Calculated properties

Q: What does r2SCAN give for ZrAl3-type Pd3In ((100) plane strained biaxially by +1%)?
A: The lowest optical phonon at the zone centre (negative if imaginary) is 92.79 cm⁻¹.

Q: What does r2SCAN+rVV10 give for CsCeS2 [No. 166]?
A: The rms displacement at 298 K (Cs, c) is 0.117 Å, the rms displacement at 298 K (Cs, perpendicular to c) is 0.142 Å, the rms displacement at 298 K (Ce, c) is 0.101 Å, the rms displacement at 298 K (Ce, perpendicular to c) is 0.081 Å, the rms displacement at 298 K (S, c) is 0.103 Å and the rms displacement at 298 K (S, perpendicular to c) is 0.098 Å.